Simulation summary

Within DFT-r2SCAN, BaAsF5 [P-1] is found to have a phonon entropy at 50 K of 25.9 J/(mol K), a phonon entropy at 100 K of 72.8 J/(mol K), a phonon entropy at 200 K of 151.9 J/(mol K), a phonon entropy at 298 K of 209.3 J/(mol K), a phonon entropy at 600 K of 322.7 J/(mol K) and a phonon entropy at 1000 K of 410.2 J/(mol K). ilmenite SnMgO3 was studied in DFT-r2SCAN, where its phonon entropy at 50 K equals 3.0 J/(mol K), its phonon entropy at 100 K equals 15.0 J/(mol K), its phonon entropy at 200 K equals 49.0 J/(mol K), its phonon entropy at 298 K equals 81.5 J/(mol K), its phonon entropy at 600 K equals 155.5 J/(mol K) and its phonon entropy at 1000 K equals 216.0 J/(mol K).